{"formula": "B3 Ba1 H1 O6", "sg": "P2_1", "xc": "r²SCAN", "remark": "without LO-TO splitting", "highest optical phonon frequency at Γ [cm-1]": 2904}
{"formula": "Al1 O4 Ru1", "sg": "I4_1md", "xc": "a study of an altermagnet's splitting in HSE06 (with r2SCAN's k-mesh correction)", "remark": "from a coarse k-mesh", "mean AM spin splitting at the HSE06 level [eV]": 0.158}
{"formula": "Al1 In1 N3 Sc1", "sg": "P3m1", "case": "uniaxial strain ε = +3% along [0001]", "xc": "GGA-PBEsol", "speed of sound (shear waves, polycrystal) [km/s]": 4.477, "Debye temperature Θ_D from the average sound velocity [K]": 667.8}
{"formula": "CaSn2Br6", "sg": "P-31m", "xc": "r2SCAN+rVV10", "magnetic moment per atom [Bohr magnetons per atom]": 0.0}
{"formula": "Ag1 Ba1 Ge1", "sg": "P-6m2", "xc": "r²SCAN", "E_form [eV atom⁻¹]": -0.4}
{"formula": "Li8 O1 Te3", "sg": "Pm-3m", "xc": "GGA-PBE", "lowest Γ-point phonon frequency excluding acoustic modes (imaginary reported as negative) [cm-1]": -140.3, "average high-frequency dielectric constant": 4.987}
{"formula": "CaCu2Si2", "sg": "I4/mmm", "xc": "r²SCAN", "E_form [eV atom⁻¹]": -0.4}
{"formula": "WSF4", "sg": "I4mm", "xc": "a switching path (energies and Berry phases in r2SCAN+rVV10)", "intrinsic coercive electric field E_c [MV/cm]": 33.2}